crystal; space group; theory; near-Fermi-level density of states (DOS, window half-width ≈ 0.2 eV) [states/eV per atom]; average Fermi velocity [10⁵ m/s]
cubic PtCuAgSb; F-43m; GGA-PBEsol; 0.306; 6.930